Computed values

titanium vanadium niobium oxide TiV₂NbO₈ (space group Pmmm)
functional: r2SCAN meta-GGA
remark: another spin order may be lower
net moment per formula unit: 2.82 μB